hexagonal MnBe2 [P63/mmc] by r2SCAN => volume dependence of the magnetic moment, ∂ln m/∂ln V 1.29, bulk modulus 103 GPa
monoclinic FeNb2S6 [C2/m] by r²SCAN+rVV10 => volume dependence of the magnetic moment, ∂ln m/∂ln V 0.20, bulk modulus 33.6 GPa